Computed values

compound & space group & case & method & linear specific heat coefficient γ [mJ/(mol K²)] \\
\hline
Ca$_{2}$Co$_{2}$N$_{3}$ (calcium cobalt nitride) & C2/m & external pressure of 15 GPa & PBEsol+DMFT & 16.303 \\
Nb$_{6}$Fe$_{7}$ intermetallic & R-3m & external pressure of 8 GPa & PBEsol+DMFT & 83.15 \\
Ta$_{6}$Mn$_{4}$CoPd intermetallic & I4/mmm & - & PBEsol+DMFT & 53.14 \\
TiPt$_{5}$ intermetallic & Cmmm & (100) facet, 3.9 Å thick layer & PBEsol+DMFT & 9.696 \\